Task: estimate the DFT (r2SCAN) result for intermetallic TiCo7 (Fm-3m).
Answer: crystallographic density Dx 8.44 g/cm3, cohesive energy of the solid 4.77 eV/atom and density of states at the Fermi level 0.49 per eV per atom

Task: estimate the DFT (r2SCAN) result for palladium selenide (Pd4Se) (P-421c).
Answer: mean atomic volume 15.8 Å³/atom

Q: What does DFT (r2SCAN) give for Os1 S1 Si1 (Pmn21)?
A: The static relative permittivity is 25.0.

Q: What does a learned potential, quasi-harmonic to first order, on a structure that the potential relaxed and DFT didn't give for magnesium rhodium silicide (Mg3Rh5Si2) (P4/mbm)?
A: The MLIP-predicted CLTE at room temperature, averaged over the three axes is 10.7 ppm/K, the MLIP-predicted mean CLTE, 300 K to 1000 K is 11.4 ppm/K, the Grüneisen γ (300 K, ML potential) is 1.81, the thermal pressure coefficient αK_T at room temperature (MLIP) is 4.58 MPa/K, the MLIP-predicted coefficient of thermal expansion αa at room temperature is 9.2 ppm/K and the linear thermal expansion coefficient along the b axis at room temperature from a machine-learned potential is 9.2 ppm/K.

Task: estimate the DFT (r2SCAN) result for molybdenum sulfide (Mo3S4) (Fmm2) (NM calculation).
Answer: crystallographic density Dx 5.31 g/cm3, cohesive energy of the solid 4.81 eV/atom and density of states at the Fermi level 0.29 per eV per atom
Measurements on Mo3S4 (R-3) find a density of 5.2 g/cm³ (X-ray density from lattice parameters).

Q: What does DFT (LDA) give for YSi2 (yttrium disilicide) (P6/mmm) (with the lattice vectors of YGa2)?
A: The density of states within about 0.2 eV of the Fermi energy is 0.624 states/eV per atom and the ⟨vF⟩ is 6.734 10⁵ m/s.

Task: estimate the PET-OMat-S (machine-learned potential) result for palladium platinum germanide (PdPtGe) (I-4m2) (remark: without LO-TO splitting).
Answer: highest phonon wavenumber at q = 0 (without LO–TO splitting) 214 cm-1

Task: estimate the revPBE result for a sheet of Br1 Li1 Se4.
Answer: work function Φ 5.16 eV